Compound; Symmetry; Method; Result
NiFe₃Cr₂(PO₄)₆; P1; r2SCAN+U; largest spin magnetic moment in an atom-centered sphere 3.96 Bohr magnetons
K₂Zr(BO₃)₂; R3̄m; r2SCAN shifted to the HSE06 gap; "ordinary-ray index of refraction at a wavelength of 589 nm 1.77; nc(589 nm) 1.68"